With GGA-PBEsol, we obtain for C2 Si1 Ta1 [P63mc] a unit-cell volume (Z = 2) of 97.58 Å³.
Calculations on silicon disulfide [P63/mmc] with GGA-PBE yield a unit cell volume (Z = 4) of 470.5 Å³ and a volume per atom of 39.21 Å³.